Simulation summary

We ran r2SCAN+rVV10 on C10H18OS4 (P21) and found that its distance to the next valence band is 0.00 eV.
We ran GAM on NaMgAt3 (P63/mmc) (P = 3 GPa) and found that its theoretical band gap is 1.20 eV.
When SrCaAsCl (R3m) is calculated with r2SCAN+rVV10 shifted to the HSE06 gap, the theoretical onset above band gap is 0.13 eV, the onset of direct absorption at 10 per μm is 2.52 eV, the direct absorption at 589 nm is 0.00 per μm and the efficiency of an ideal solar cell 0.5 μm thick by direct absorption is 18.3 %.
We ran r2SCAN+rVV10 on amorphous Si76H24 at 2.041 g/cm³ (remark: a learned potential made the glass) and found that its electronic dielectric constant is 11.6 and its static dielectric constant is 12.5.
We ran HSE06 on ordered Cd0.2Hg0.8S0.4Se0.6 (Imm2) and found that its theoretical smallest direct gap is 0.298 eV and its hole mass (harmonic mean over directions) is 0.093 m_e.
We ran r2SCAN+DMFT at 600 K with a fixed double counting, paramagnetic on MgTi3N4 (Cmmm) and found that its paramagnet's gap by DMFT is 0.0 eV, its mass enhancement by DMFT is 1.20, its electronic heat capacity coefficient γ by DMFT, per formula unit is 6.4 mJ/(mol K²), its largest instantaneous local moment along one axis by DMFT is 1.41 μB and its paramagnet's largest lasting local moment along one axis by DMFT is 0.10 μB.
We ran HSE06 on a neutral vacant Ca site (16-fold site) in Ca3Pt2Ni7 (R-3m) (36-atom host supercell) and found that its density of states within about 0.4 eV of the Fermi level is 0.234 states/eV per atom, its spin polarisation near the Fermi level is -6.75 % and its largest spin moment on one atom is 0.986 μB.
When Cs3Pu(PO4)2 (C2/m) is calculated with r2SCAN+U, the sizes of spin moments (with spin-orbit coupling, Pu) is 4.29 μB and the net spin moment (with spin-orbit coupling) is 4.85 μB per formula unit.
We ran PBEsol on CdY2ScN (P4/mmm) (fixed MgY2ScN cell) and found that its resistivity times mean free path, ρλ (along c) is 18.03 10⁻¹⁶ Ω m².
We ran r2SCAN+rVV10 with HSE06 band edges on CuGaS2(110) [I-42d] covered by HoNiSb(110) [F-43m] (remark: 4f levels left out) and found that its valence offset (film less substrate) is 0.906 eV and its conduction offset (film less substrate) is -0.863 eV.
We ran r2SCAN+rVV10 on Cs3SnGe2Cl9 (P-3m1) and found that its field gradient Vzz (Sn) is -0.165 ×10²¹ V/m², its field gradient's asymmetry (Sn) is 0.00, its field gradient Vzz (Ge) is -0.033 ×10²¹ V/m², its field gradient's asymmetry (Ge) is 0.00, its quadrupole coupling size (Ge) is 0.157 MHz and its highest NQR line (Ge) is 0.026 MHz.
We ran r²SCAN on the NiAs-type scandium monotelluride(10-10) surface (P63/mmc) and found that its work function is 3.72 eV.
We ran r²SCAN on Sc2Hf (C2/m) and found that its site moments (Hf) is -0.04 μB.
When La at the Sc position in Sc2TiSnN (P4/mmm) (1 in every 12 substituted) is calculated with LDA, the density of states within about 0.4 eV of the Fermi level is 0.830 states/eV per atom.
When MoGaGe (P3212) is calculated with r²SCAN, the shear modulus is 120 GPa, the Young's modulus is 293 GPa, the Poisson ratio is 0.22, the density is 8.78 g/cm³, the hydrostatic bulk modulus is 174 GPa and the universal anisotropy index is 0.09.
When Li4CrSbO6 (C2) is calculated with r2SCAN+U, the largest atomic moment is 2.44 μB, the magnetisation is 0.00 T and the lead of parallel spins over the best other order is -4 meV per magnetic atom.